First-principles data

cubic CuHf₃N₄ in Pm-3m, cubic; HSE06; Voigt-Reuss-Hill Poisson ratio ν_VRH 0.260; polycrystalline P-wave velocity 6.204 km s⁻¹; aggregate shear-wave velocity VS 3.535 km s⁻¹; ΘD (elastic) 522.4 K
tetragonal PdSe in P4₂/m, tetragonal, absolute temperature 600 K; r²SCAN; phononic part of the thermal conductivity for heat flow along the crystallographic a axis 4.7 W m-1 K-1; b-axis lattice thermal conductivity 4.7 W m-1 K-1; LTC along the c-axis 3.4 W m-1 K-1
monoclinic La₂Rh₂Sn in C2/c, monoclinic; r²SCAN; bulk elastic modulus 92 GPa
La3CoC3 in P4/mmm; PBEsol; bulk elastic modulus 95 GPa
orthorhombic RbSrInTe₃ in Cmcm, orthorhombic; r2SCAN+rVV10; magnitude of the Sr quadrupole coupling constant 21.2 MHz; highest Sr NQR frequency 3.50 MHz; Vzz at the In nucleus -11.6 ×10²¹ V/m²; In-site field-gradient asymmetry parameter 0.46; magnitude of the In quadrupole coupling constant 216 MHz; highest In NQR frequency 35.4 MHz
ZnSb2O6 in P42/mnm; r²SCAN; centroid of the Zn-projected phonon DOS 181 cm^-1; centroid of the Sb-projected phonon DOS 241 cm^-1; centroid of the O-projected phonon DOS 474 cm^-1
AcBr3 in P63/m, holes; HSE06 + spin-orbit coupling; (S²σ/τ)_max at room temperature 10 ×10¹⁰ W/(m K² s); (S²σ/τ)_max at T = 600 K 20 ×10¹⁰ W/(m K² s); (S²σ/τ)_max at T = 900 K 25 ×10¹⁰ W/(m K² s)
monoclinic Sr₂LaTaO₆ in C2/m, monoclinic; r²SCAN; calculated electronic band gap 4.13 eV
tetragonal SrTiO₃, Fᵢ migration, 1- charge state; HSE06 (remark: this method missed its lab check); E_mig (within the (1 1 0) plane) 0.90 eV
tetragonal Zr₃Mn₂Pd in P4/mmm, tetragonal; r²SCAN; net spin moment 0.75 μ_B/atom
1T-NbTe₂; r2SCAN+DMFT at 600 K with a fixed double counting; percentage of magnetic-ion-derived states at the poorer edge of the DMFT gap Eg, reported as 0 if Eg is zero or set by a wide band 0.00 %
rhombohedral CaLa₄Al₂ in R-3m, rhombohedral; r²SCAN; avg. Bader charge (Ca) 1.19 e; avg. Bader charge (La) 0.68 e; avg. Bader charge (Al) -1.96 e
orthorhombic Ba₂CaF₆ in Immm, orthorhombic, Li(Ca) center; r2SCAN with HSE06 band edges (remark: further charges may be stable); number of unpaired electrons (q = 0) 1; number of unpaired electrons (q = -1) 0.00
LaMn2Si2B in P4/mmm; r²SCAN; N_5d(EF) of La in states/(eV·La atom) 0.34; N_4f(EF) of La in states/(eV·La atom) 0.069; N_3d(EF) of Mn in states/(eV·Mn atom) 0.40; N_3p(EF) of Si in states/(eV·Si atom) 0.13; N_2p(EF) of B in states/(eV·B atom) 0.14
hexagonal Cs₂CrCl₆ in P6₃mc, hexagonal; r2SCAN+U+rVV10; CBM effective mass 10.00 m₀
orthorhombic Ti₃Sn₇O₂₀ in Cmmm, orthorhombic, Sb(Sn) center, position 4l, fractional coordinates 0, 0.5, 0.1, optimal growth conditions for incorporating the defect; r2SCAN with HSE06 band edges; E_f(q = +1, EF = E_VBM) -3.00 eV; E_f(q = -1, EF = E_VBM) 3.79 eV
tetragonal TiCu₂Ga₅ in I4/mmm, tetragonal, ε_biax = -1% in the (001) plane; PBEsol; density of states within about 0.2 eV of the Fermi energy 0.284 states/eV per atom; energy relative to the unstrained structure 1.393 meV atom⁻¹; half-trace of the in-plane stress tensor (compression negative) -1.630 GPa
YO(NO3) in C2/m; HSE06+D3; net spin moment 0.00 μ_B/atom
tetragonal Ga₂SiTe(211) slab in I-42d, tetragonal; r2SCAN+rVV10; surface energy σ 0.84 J/m2
monoclinic K₂Ag₂SnSe₄ in P2/c, monoclinic; r2SCAN+rVV10; band gap pressure coefficient 4.7 meV/GPa; calculated hydrostatic deformation potential of the gap (dE_g/dlnV) -0.13 eV; calculated direct-gap volume deformation potential aV 0.18 eV; bulk modulus B 28.1 GPa
orthorhombic SrF₂ in Pnma, orthorhombic; r2SCAN + spin-orbit coupling; magnitude of the valence-band spin splitting 0.00 meV; valence-band linear Rashba/Dresselhaus spin-splitting coefficient 0.00 eV Å; spin-splitting energy ΔE (CB) 0.00 meV; coefficient α of the linear-in-k spin splitting in the conduction band 0.00 eV Å
monoclinic TaV₂Te₆ in C2/m, monoclinic; r2SCAN+rVV10; net spin moment 0.39 μ_B/atom
Y2Zr2O7 in Fd-3m, +1.2% uniaxial strain along [001]; HSE06; density ρ 5.432 g/cm³; average nearest-neighbor distance 2.131 Å; smallest first-neighbour distance of yttrium 2.272 Å; maximum first-shell Y–neighbour separation r_max 2.507 Å; mean strain normal to the load axis -0.289 %
rhombohedral ordered In₀.₆Ga₀.₄Bi in R3m, rhombohedral; r2SCAN+SOC; density of states within about 0.2 eV of the Fermi energy 0.109 states/eV per atom
monoclinic ordered Sn₀.₅Ge₁.₅C in Cm, monoclinic; PBEsol; wavenumber of the lowest-lying optical phonon at the Brillouin zone centre (negative if imaginary) 68.85 cm^-1
monoclinic Sc₄Nb₂N₃S₃ in C2/c, monoclinic; r²SCAN; avg. Bader vol. (Sc) 9.4 Å³; avg. Bader vol. (Nb) 13.5 Å³; avg. Bader vol. (N) 13.1 Å³; avg. Bader vol. (S) 21.1 Å³
orthorhombic Zn₂Cd₃SSe₄ in Imm2, orthorhombic; PBEsol; wavenumber of the lowest-lying optical phonon at the Brillouin zone centre (negative if imaginary) 36.94 cm^-1
rhombohedral MgNi₂IrO₆ in R3, rhombohedral; r2SCAN+U; magnetic moment on the iridium atom -1.02 Bohr magnetons
trigonal ordered Sn₀.₁₂₅Si₀.₈₇₅ in P3m1, trigonal, +3.6% equibiaxial strain in (0001), other strain components zero; LDA; calculated electronic band gap 0.00 eV
monoclinic CuAsF₅ in Cc, monoclinic; r2SCAN+rVV10; net spin moment 0.00 μ_B/atom
film of AlB2-type ThNi₂(0001) on apatite Ca₅P₃O₁₂F(11-20); r2SCAN+rVV10; minimum distance across the interface d_min 1.97 Å; potential step due to the interface dipole 1.53 eV
Ag2BiZnF8 in P2/m; r²SCAN; dNN(Zn–F) 2.00 Å; dNN(Ag–F) 2.23 Å; dNN(Bi–F) 2.28 Å